r2SCAN meta-GGA predicts that hcp Ca (space group P6₃/mmc) has a S_298.15 of 42.62 J/(mol K). In the lab, Ca (sII) shows a standard entropy of 41.6 J/(mol K) (298.15 K).